tetragonal In8Na (I4/mmm) / the RPA on formation and cohesion (on r2SCAN's orbitals) (remark: from fcc In) / ACFDT-RPA formation energy: -0.05 eV atom⁻¹
hexagonal In5Ir9B4 (P-62m) / the RPA on formation and cohesion (on r2SCAN's orbitals) (remark: from fcc In) / ACFDT-RPA formation energy: -0.231 eV atom⁻¹
chalcopyrite MgSiAs2 (I-42d) / the RPA on formation and cohesion (on r2SCAN's orbitals) / ACFDT-RPA formation energy: -0.41 eV atom⁻¹
orthorhombic Sn2Ga2Ca3 (Immm) / the RPA on formation and cohesion (on r2SCAN's orbitals) (remark: from white Sn) / ACFDT-RPA formation energy: -0.62 eV atom⁻¹
rhombohedral Pd6ZrHf (R-3m) / the RPA on formation and cohesion (on r2SCAN's orbitals) (remark: from hcp Zr) / ACFDT-RPA formation energy: -0.88 eV atom⁻¹
tetragonal Ga3K (I-4m2) / the RPA on formation and cohesion (on r2SCAN's orbitals) / ACFDT-RPA formation energy: -0.19 eV atom⁻¹
trigonal Pt2Ir (P-3m1) / the RPA on formation and cohesion (on r2SCAN's orbitals) / ACFDT-RPA formation energy: 0.03 eV atom⁻¹ / atomisation energy per atom within the random phase approximation (RPA): 6.10 eV atom⁻¹
tetragonal Cu2IBr (I-42d) / the RPA on formation and cohesion (on r2SCAN's orbitals) / ACFDT-RPA formation energy: -0.39 eV atom⁻¹ / atomisation energy per atom within the random phase approximation (RPA): 2.61 eV atom⁻¹